| compound | space group | functional | density of electronic states at ε$_F$ [per eV per atom] |
|---|---|---|---|
| Y$_2$Ni$_{17}$ | R-3m | DFT (r2SCAN) | 1.04 |